Computed values

Ca4SnAs7 (Cm, no. 8)
functional: PBEsol
conventional cell volume: 538.4 Å³
number of formula units Z: 2

calcium vanadate fluorapatite (Ca5V3O12F)
functional: r2SCAN
volume of the conventional unit cell (Z = 2): 570.4 Å³
volume per atom: 13.58 Å³

Cs2PdI4 (P4/mmm, no. 123)
functional: r2SCAN+rVV10
conventional cell volume (7 atoms): 342.7 Å³
volume per atom: 48.96 Å³

Pb2HfNbO6 (P4/mmm)
functional: PBE
unit cell volume: 141.1 Å³
number of atoms in the cell: 10

BiInS2Te (Imm2)
functional: PBE
unit cell volume: 784.9 Å³
number of atoms in the cell: 20
volume per atom: 39.25 Å³

Hf3Fe (Cmcm, no. 63)
functional: MACE-MPA-0 (machine-learned potential)
cell volume V: 305.5 Å³
number of formula units Z: 4

BaNiGe3 (Fmm2)
functional: PBEsol
cell volume (20 atoms): 393.1 Å³

Ga5AlN4As2 (P3m1, no. 156)
functional: PET-MAD-S 1.6 (machine-learned potential)
unit cell volume: 173.1 Å³
number of atoms in the cell: 12

Hf2Ge2SeS (P4mm, no. 99)
functional: r2SCANh
unit cell volume: 107.4 Å³
number of formula units Z: 1

MgCo2F6 (P-31m)
functional: CHGNet 0.3.0 (machine-learned potential)
remark: doubtful: it relaxed to a cell whose proportions differ from the given one's by over 8%
cell volume V (9 atoms): 105.3 Å³
volume per atom: 11.70 Å³

In2AsP (P-4m2, no. 115)
functional: r2SCAN
cell volume: 108.3 Å³
number of formula units Z: 1
volume per atom: 27.07 Å³

CaAg4 (I4/m, no. 87)
functional: r2SCAN
unit cell volume: 196.3 Å³
number of atoms in the cell: 10